Computed values

[DFT-HSE06] RbNa2Cd2F7 (space group #139): calculated least direct gap = 6.94 eV, calculated band gap with spin-orbit coupling = 5.38 eV
[DFT-HSE06] Ca2YNbO6 (space group C2/m): calculated least direct gap = 4.81 eV, calculated band gap with spin-orbit coupling = 4.80 eV